Computed values

[HSE06] In2Ga2P3Sb [R3m] (remark: doubtful: it includes the strain energy of another functional's geometry): formation enthalpy = -0.31 eV atom⁻¹
[r2SCAN+U] fluor-buergerite (NaFe₃Al₆Si₆O₂₁(BO₃)₃F): formation enthalpy = -2.92 eV atom⁻¹
[r2SCAN] V-W-Cr compound V₅W₄Cr [P4/mmm, No. 123]: formation enthalpy = -0.04 eV atom⁻¹
[PBEsol] CdHg₂In₃Sb₃Se₃ [Cm, No. 8]: formation enthalpy = -0.20 eV atom⁻¹